Calculated properties

Crystal	Symmetry	Method	Reflectivity for light of wavelength 450 nm [%]	Reflectivity for light of wavelength 550 nm [%]	Reflectivity for light of wavelength 633 nm [%]	Reflectivity for light of wavelength 650 nm [%]
La4PS3	Pm-3m	r2SCAN+rVV10	21	13	14	19
HoNiGe3	Cmmm	r²SCAN	51	54	57	57